crystal, symmetry, functional, calculated band gap [eV]
K2PdBr4F2, C2/m, HSE06, 1.36